Computed values

crystal  symmetry  system  theory  result
CdRh$_2$In  Fm$\bar{3}$m, no. 225  -  WC  density of states within about 0.2 eV of the Fermi level 0.366 states/eV per atom; mean Fermi velocity 5.987 10⁵ m/s
Rh$_2$AuGe  P4/mmm, no. 123  with the lattice vectors of Rh$_2$CuGe  DFT-HSE06  density of states within about 0.2 eV of the Fermi level 0.292 states/eV per atom; mean Fermi velocity 4.969 10⁵ m/s
Pd5SnGa  P4/mmm  -  DFT-r2SCAN  density of states within about 0.2 eV of the Fermi level 0.294 states/eV per atom
Hf$_2$GeAs$_3$  P$\bar{4}$m2, no. 115  -  DFT-r2SCAN  density of states within about 0.2 eV of the Fermi level 0.296 states/eV per atom
Ca$_2$Al$_3$  Fdd2, no. 43  (100) surface, 10.1 Å thin film  DFT (LDA)  density of states within about 0.2 eV of the Fermi level 0.749 states/eV per atom
NbSi  P213  -  HSE12s+SOC  density of states within about 0.2 eV of the Fermi level 0.324 states/eV per atom
WRu  P4/nmm  -  DFT (LDA)  density of states within about 0.2 eV of the Fermi level 1.018 states/eV per atom
tetragonal YMn₂Ga₂C  P4/mmm, No. 123  -3% strain along the [100] axis, no transverse cell relaxation  DFT-HSE06  density of states within about 0.2 eV of the Fermi level 0.276 states/eV per atom; spin polarisation near the Fermi level 5.23 %; largest spin moment on one atom 3.225 μB; energy relative to the unstrained cell 9.556 meV/atom; uniaxial stress, positive in tension -7.186 GPa
Ni$_7$GaAs$_2$  I4/mmm, no. 139  +1% equibiaxial strain in (001)  DFT-r2SCAN  density of states within about 0.2 eV of the Fermi level 0.481 states/eV per atom; energy relative to the unstrained cell 1.405 meV/atom; mean in-plane stress, positive in tension 1.365 GPa
GeSiCSn  Pmm2, no. 25  (100) surface, 16.2 Å thin film  DFT-HSE06  density of states within about 0.2 eV of the Fermi level 0.098 states/eV per atom
Co$_2$Fe$_3$  C2/m, no. 12  -  optB88-vdW  density of states within about 0.2 eV of the Fermi level 0.844 states/eV per atom; spin polarisation near the Fermi level -60.85 %; largest spin moment on one atom 2.547 μB
PdZnO2  R-3m  +3.6% shear strain between [1-100] and [0001]  DFT-PBEsol  density of states within about 0.2 eV of the Fermi level 0.673 states/eV per atom; mean Fermi velocity 3.768 10⁵ m/s; energy relative to the unstrained cell 2.196 meV/atom; shear stress 1.701 GPa
La4Mg3Ga  R-3m  at 1 GPa  DFT-HSE06  density of states within about 0.2 eV of the Fermi level 0.862 states/eV per atom
Ba2ZrNbO6  Fm-3m  -  DFT-HSE06  density of states within about 0.2 eV of the Fermi level 0.194 states/eV per atom
LuPb$_2$  I4/mmm, no. 139  (100) surface, 7.7 Å thin film  r2SCAN+SOC  density of states within about 0.2 eV of the Fermi level 0.907 states/eV per atom
Sc$_3$IrCu$_2$Al$_3$  P$\bar{6}$2m, no. 189  -  DFT-PBEsol  density of states within about 0.2 eV of the Fermi level 0.946 states/eV per atom